DFT-LDA gives 4H-tin disulfide in P6_3mc a conventional cell volume (Z = 2) of 129.6 Å³. DFT-LDA gives hexagonal TaNi2 in P6/mmm a unit-cell volume of 37.02 Å³ and a number of formula units Z of 1. r²SCAN predicts that Cs2S2 in Immm has a cell volume V of 344.6 Å³, a number of atoms in the cell of 8 and a volume per atom of 43.07 Å³. r²SCAN predicts that chalcopyrite lithium gallium selenide has a unit cell volume of 373.4 Å³, a number of formula units Z of 4 and a volume per atom of 23.34 Å³. HSEsol+SOC predicts that Pd3Al in I4/mcm has a unit-cell volume of 226.5 Å³, a number of atoms in the cell of 16 and a volume per atom of 14.16 Å³. OFR2 gives Ca2ZnNi2 in Immm a unit cell volume (10 atoms) of 185.2 Å³. PET-OMat-S+D3(BJ) (machine-learned potential) predicts that monoclinic Sc2Br4ICl in Cm has a volume of the unit cell of 495.3 Å³ and a number of formula units Z of 2. GGA-PBE predicts that monoclinic Ta2GeSi3 in C2 has a volume of the unit cell of 182.6 Å³ and a number of atoms in the cell of 12. DFT-LDA gives Ba4RhAu in C2/m a conventional cell volume of 472.8 Å³ and a number of formula units Z of 2. GGA-PBEsol predicts that NbWMo in Fmm2 has a cell volume V of 193.1 Å³ and a number of atoms in the cell of 12. r²SCAN gives orthorhombic Ir4CdB3 in Pmmm a unit cell volume of 193.9 Å³ and a number of atoms in the cell of 16. r2SCANh gives ferroelectric LiNbO3 in R3c a cell volume V (hexagonal axes) of 314.7 Å³ and a number of formula units Z of 6.